| compound | symmetry | functional | result |
|---|---|---|---|
| PdPtSn | P63/mmc | r2SCAN meta-GGA | field gradient Vzz (Pd) -3.46 ×10²¹ V/m²; field gradient's asymmetry (Pd) 0.00; quadrupole coupling size (Pd) 55.3 MHz; highest NQR line (Pd) 16.6 MHz; field gradient Vzz (Sn) 16.3 ×10²¹ V/m²; field gradient's asymmetry (Sn) 0.00 |
| La2Ir9Al16 | Immm | r2SCAN meta-GGA | field gradient Vzz (La) -10.3 ×10²¹ V/m²; field gradient's asymmetry (La) 0.33; quadrupole coupling size (La) 51.2 MHz; highest NQR line (La) 10.8 MHz |
| ZnPdSc | I4mm | r2SCAN meta-GGA | field gradient Vzz (Sc) 0.16 ×10²¹ V/m²; field gradient's asymmetry (Sc) 0.00; quadrupole coupling size (Sc) 0.853 MHz; highest NQR line (Sc) 0.183 MHz; field gradient Vzz (Pd) -4.43 ×10²¹ V/m²; field gradient's asymmetry (Pd) 0.00 |
| BiMn3B4O12 | C2 | r²SCAN+U | field gradient Vzz (Bi) 18.6 ×10²¹ V/m²; field gradient's asymmetry (Bi) 0.03; quadrupole coupling size (Bi) 190 MHz; highest NQR line (Bi) 31.6 MHz |
| RbIO2Cl2 | Cmcm | r²SCAN+rVV10 | field gradient Vzz (Rb) 8.60 ×10²¹ V/m²; field gradient's asymmetry (Rb) 0.32; quadrupole coupling size (Rb) 27.8 MHz; highest NQR line (Rb) 14.1 MHz; field gradient Vzz (I) -53.0 ×10²¹ V/m²; field gradient's asymmetry (I) 0.44 |
| Al2Zn9Y3 | Immm | r2SCAN meta-GGA | field gradient Vzz (Al) -1.55 ×10²¹ V/m²; field gradient's asymmetry (Al) 0.47; quadrupole coupling size (Al) 5.49 MHz; highest NQR line (Al) 1.58 MHz |
| Sr2RhIrZn6 | R-3m | r2SCAN meta-GGA | field gradient Vzz (Zn) -13.3 ×10²¹ V/m²; field gradient's asymmetry (Zn) 0.04; quadrupole coupling size (Zn) 39.3 MHz; highest NQR line (Zn) 11.8 MHz |
| InCuY2S4 | Cmcm | r2SCAN meta-GGA | field gradient Vzz (In) 3.35 ×10²¹ V/m²; field gradient's asymmetry (In) 0.16; quadrupole coupling size (In) 62.5 MHz; highest NQR line (In) 10.4 MHz |
| AlIr4Ta3 | P4/mmm | r2SCAN meta-GGA | field gradient Vzz (Al) -0.16 ×10²¹ V/m²; field gradient's asymmetry (Al) 0.00; quadrupole coupling size (Al) 0.584 MHz; highest NQR line (Al) 0.175 MHz |
| Pd7Ge2Bi | I4/mmm | r2SCAN meta-GGA | field gradient Vzz (Ge) -1.13 ×10²¹ V/m²; field gradient's asymmetry (Ge) 0.00; quadrupole coupling size (Ge) 5.34 MHz; highest NQR line (Ge) 0.889 MHz; field gradient Vzz (Bi) 3.96 ×10²¹ V/m²; field gradient's asymmetry (Bi) 0.00 |
| Ru3YSi2 | P6/mmm | r2SCAN meta-GGA | field gradient Vzz (Y) 2.21 ×10²¹ V/m²; field gradient's asymmetry (Y) 0.00; field gradient Vzz (Ru) 3.18 ×10²¹ V/m²; field gradient's asymmetry (Ru) 0.38; quadrupole coupling size (Ru) 35.3 MHz; highest NQR line (Ru) 10.3 MHz |
| LuLiCl4 | P2/c | r²SCAN+rVV10 | field gradient Vzz (Li) -0.042 ×10²¹ V/m²; field gradient's asymmetry (Li) 0.31; quadrupole coupling size (Li) 0.040 MHz; highest NQR line (Li) 0.021 MHz; field gradient Vzz (Lu) -4.18 ×10²¹ V/m²; field gradient's asymmetry (Lu) 0.48 |
| SrCa4Rh2 | Ima2 | r2SCAN meta-GGA | field gradient Vzz (Sr) 3.95 ×10²¹ V/m²; field gradient's asymmetry (Sr) 0.31; quadrupole coupling size (Sr) 29.1 MHz; highest NQR line (Sr) 4.81 MHz |
| In2AuYb | Cmcm | r2SCAN meta-GGA | field gradient Vzz (In) 5.15 ×10²¹ V/m²; field gradient's asymmetry (In) 0.29; quadrupole coupling size (In) 96.2 MHz; highest NQR line (In) 15.9 MHz |
| CaAlIO6 | P-31c | r2SCAN meta-GGA | field gradient Vzz (O) 13.7 ×10²¹ V/m²; field gradient's asymmetry (O) 0.29; quadrupole coupling size (O) 8.48 MHz; highest NQR line (O) 2.50 MHz |
| Ni2FeMo | I4/mmm | r2SCAN meta-GGA | field gradient Vzz (Ni) -1.09 ×10²¹ V/m²; field gradient's asymmetry (Ni) 0.00; quadrupole coupling size (Ni) 4.27 MHz; highest NQR line (Ni) 2.13 MHz |
| PtZrLi | Cmcm | r2SCAN meta-GGA | field gradient Vzz (Li) 0.21 ×10²¹ V/m²; field gradient's asymmetry (Li) 0.87; quadrupole coupling size (Li) 0.207 MHz; highest NQR line (Li) 0.116 MHz; field gradient Vzz (Zr) 4.32 ×10²¹ V/m²; field gradient's asymmetry (Zr) 0.78 |
| RuFeTaTi | P4mm | r2SCAN meta-GGA | field gradient Vzz (Ti) -0.22 ×10²¹ V/m²; field gradient's asymmetry (Ti) 0.00; quadrupole coupling size (Ti) 1.33 MHz; highest NQR line (Ti) 0.286 MHz; field gradient Vzz (Ta) 3.15 ×10²¹ V/m²; field gradient's asymmetry (Ta) 0.00 |
| SnTl3K3O8 | R-3m | r2SCAN meta-GGA | field gradient Vzz (K) -4.16 ×10²¹ V/m²; field gradient's asymmetry (K) 0.36; quadrupole coupling size (K) 6.06 MHz; highest NQR line (K) 3.10 MHz; field gradient Vzz (Tl) 17.5 ×10²¹ V/m²; field gradient's asymmetry (Tl) 0.07 |
| Pd2NiTe2 | Ibam | r2SCAN meta-GGA | field gradient Vzz (Ni) 2.95 ×10²¹ V/m²; field gradient's asymmetry (Ni) 0.55; quadrupole coupling size (Ni) 11.6 MHz; highest NQR line (Ni) 6.06 MHz; field gradient Vzz (Pd) -2.90 ×10²¹ V/m²; field gradient's asymmetry (Pd) 0.95 |
| Mg14CaSi | Amm2 | r2SCAN meta-GGA | field gradient Vzz (Ca) 0.94 ×10²¹ V/m²; field gradient's asymmetry (Ca) 0.88; quadrupole coupling size (Ca) 0.924 MHz; highest NQR line (Ca) 0.182 MHz; field gradient Vzz (Si) -3.67 ×10²¹ V/m²; field gradient's asymmetry (Si) 0.59 |
| Au6MgGe | P4/mmm | r2SCAN meta-GGA | field gradient Vzz (Mg) -0.04 ×10²¹ V/m²; field gradient Vzz (Ge) 1.71 ×10²¹ V/m²; field gradient's asymmetry (Ge) 0.00; quadrupole coupling size (Ge) 8.11 MHz; highest NQR line (Ge) 1.35 MHz |
| VCs2Br5 | I4mm | r²SCAN+U+rVV10 | field gradient Vzz (Cs) 3.32 ×10²¹ V/m²; field gradient's asymmetry (Cs) 0.32; quadrupole coupling size (Cs) 0.276 MHz; highest NQR line (Cs) 0.058 MHz; field gradient Vzz (V) 8.43 ×10²¹ V/m²; field gradient's asymmetry (V) 0.89 |
| Ca3RhIn2 | C2/c | r2SCAN meta-GGA | field gradient Vzz (Rh) 11.9 ×10²¹ V/m²; field gradient's asymmetry (Rh) 0.74; field gradient Vzz (In) 14.2 ×10²¹ V/m²; field gradient's asymmetry (In) 0.16; quadrupole coupling size (In) 265 MHz; highest NQR line (In) 44.0 MHz |
| Al3Nb5B | P63/mcm | r2SCAN meta-GGA | field gradient Vzz (Al) -2.20 ×10²¹ V/m²; field gradient's asymmetry (Al) 0.60; quadrupole coupling size (Al) 7.81 MHz; highest NQR line (Al) 2.21 MHz; field gradient Vzz (B) 0.54 ×10²¹ V/m²; field gradient's asymmetry (B) 0.00 |
| La2Au2Bi | P4/mbm | r²SCAN+rVV10 | field gradient Vzz (La) 5.02 ×10²¹ V/m²; quadrupole coupling size (La) 25.0 MHz; highest NQR line (La) 5.34 MHz; field gradient Vzz (Bi) -58.5 ×10²¹ V/m²; field gradient's asymmetry (Bi) 0.00 |
| Na4Sc3AlTe8 | R-3m | r²SCAN+rVV10 | field gradient Vzz (Sc) 0.50 ×10²¹ V/m²; field gradient's asymmetry (Sc) 0.10; quadrupole coupling size (Sc) 2.64 MHz; highest NQR line (Sc) 0.565 MHz; field gradient Vzz (Al) -0.37 ×10²¹ V/m²; field gradient's asymmetry (Al) 0.00 |
| SrAu2S4O16 | C2/c | r2SCAN meta-GGA | field gradient Vzz (Sr) 2.88 ×10²¹ V/m²; field gradient's asymmetry (Sr) 0.00; quadrupole coupling size (Sr) 21.2 MHz; highest NQR line (Sr) 3.53 MHz |
| SnAlSr2Se5 | Cmc21 | r²SCAN+rVV10 | field gradient Vzz (Al) -1.10 ×10²¹ V/m²; field gradient's asymmetry (Al) 0.67; quadrupole coupling size (Al) 3.90 MHz; highest NQR line (Al) 1.09 MHz; field gradient Vzz (Sn) -4.28 ×10²¹ V/m²; field gradient's asymmetry (Sn) 0.43 |
| alpha-ErLiO2 | - | r2SCAN meta-GGA | field gradient Vzz (Li) 0.24 ×10²¹ V/m²; field gradient's asymmetry (Li) 0.00; quadrupole coupling size (Li) 0.229 MHz; highest NQR line (Li) 0.115 MHz |
| Ag2CoLa6N | P21/c | r2SCAN meta-GGA | field gradient Vzz (Co) 4.66 ×10²¹ V/m²; field gradient's asymmetry (Co) 0.89; quadrupole coupling size (Co) 47.3 MHz; highest NQR line (Co) 9.28 MHz; field gradient Vzz (Ag) -5.67 ×10²¹ V/m²; field gradient's asymmetry (Ag) 0.84 |
| CdClF | R-3m | r²SCAN+rVV10 | field gradient Vzz (F) -0.056 ×10²¹ V/m²; field gradient's asymmetry (F) 0.00 |